DFT results

[r2SCAN meta-GGA] Am1 Cs3 F7 [Cm, monoclinic]: heat of formation = -3.3 eV atom⁻¹
[r2SCAN meta-GGA] B2 TiRe: heat of formation = -0.4 eV atom⁻¹
[r2SCAN meta-GGA] BaCaMo4O8 [Amm2]: heat of formation = -2.1 eV atom⁻¹
[r2SCAN meta-GGA] Cd3 Mg1 S2 Se2 [R3m, rhombohedral]: heat of formation = -1.0 eV atom⁻¹
[OFR2] BaSrAlNbO6 [F-43m]: heat of formation = -3.1 eV atom⁻¹
[r²SCAN+D3(BJ)] Ge2SSe3 [Cm]: heat of formation = -0.3 eV atom⁻¹
[r²SCAN+rVV10] Ac1 Cs3 S8 V2 [P-3m1, trigonal]: heat of formation = -1.5 eV atom⁻¹
[r2SCAN meta-GGA] Au1 Co6 La12 [Im-3, cubic]: heat of formation = -0.1 eV atom⁻¹
[r2SCAN meta-GGA] AlBO3 (aluminium orthoborate) [C2/c, monoclinic]: heat of formation = -2.9 eV atom⁻¹
[MACE-MPA-0 (machine-learned potential)] Co3 Nb2 Zn2 [R-3m, rhombohedral]: heat of formation = -0.1 eV atom⁻¹
[HSE06 hybrid DFT] La2 Mg1 Si3 Zn4 [P-4m2, tetragonal]: heat of formation = -0.4 eV atom⁻¹
[mBEEF] Al1 In3 P1 Sb3 [R3m, rhombohedral]: heat of formation = -0.2 eV atom⁻¹
[r2SCAN meta-GGA] Li4ON2 [Immm]: heat of formation = -0.9 eV atom⁻¹
[r2SCAN meta-GGA] Rb1 Rh1 S2 [R-3m, rhombohedral]: heat of formation = -0.9 eV atom⁻¹
[r²SCAN+rVV10] SnTe0.111S1.889 [P-3m1, trigonal], disordered solid solution: heat of formation = -0.5 eV atom⁻¹
[HSE06 hybrid DFT] Ir2 Rh1 [Pnma, orthorhombic]: heat of formation = 0.0 eV atom⁻¹
[r2SCAN meta-GGA] Au2 Pd15 Sr2 [R-3m, rhombohedral]: heat of formation = -0.2 eV atom⁻¹
[r2SCAN meta-GGA] C1 Ge2 Os2 Y2 [C2/m, monoclinic]: heat of formation = -0.7 eV atom⁻¹
[r2SCAN meta-GGA] H8 Mg2 Ra1 Ru1 [P4_2/mmc, tetragonal]: heat of formation = -0.5 eV atom⁻¹
[r²SCAN+rVV10] Hg1 Rb2 Se2 [Ibam, orthorhombic]: heat of formation = -1.0 eV atom⁻¹
[HSE06 hybrid DFT] AgLiMgO2 [C2/m]: heat of formation = -1.5 eV atom⁻¹
[r2SCAN meta-GGA] Al1 Rh1 Si6 [R-3, rhombohedral]: heat of formation = -0.1 eV atom⁻¹
[r2SCAN meta-GGA] Al4 Ga2 Sr3 [P-6m2, hexagonal]: heat of formation = -0.4 eV atom⁻¹
[r2SCAN meta-GGA] Ti2Ni-type Mg2Pd: heat of formation = -0.5 eV atom⁻¹
[DFT-LDA] At1 I7 Pb4 [Cm, monoclinic]: heat of formation = -0.9 eV atom⁻¹
[r2SCAN meta-GGA] Pd1 Rh1 Sc1 Y1 [F-43m, cubic]: heat of formation = -0.9 eV atom⁻¹
[r2SCAN meta-GGA] As1 Cu1 Hf1 Si1 [P4/nmm, tetragonal]: heat of formation = -0.6 eV atom⁻¹
[DFT-LDA] Cd1 Pb1 S1 Se1 [P6_3mc, hexagonal]: heat of formation = -0.4 eV atom⁻¹
[r2SCAN meta-GGA] Cr2 S6 Sr3 [R-3c, rhombohedral]: heat of formation = -1.8 eV atom⁻¹
[r2SCAN meta-GGA] orthorhombic barium lead oxide: heat of formation = -1.9 eV atom⁻¹
[mBEEF] Al1 Bi1 S1 Si1 [P3m1, trigonal] (remark: doubtful: it includes the strain energy of another functional's geometry): heat of formation = -0.3 eV atom⁻¹
[GGA-PBEsol] C4 Ti3 W1 [C2/m, monoclinic]: heat of formation = -0.8 eV atom⁻¹